DFT results

crystal	space group	method	volume of the unit cell (5 atoms) [Å³]
KNbO3	Pm-3m	DFT-PBE	65.21
CaMg2As2	P-3m1	DFT (LDA)	110.5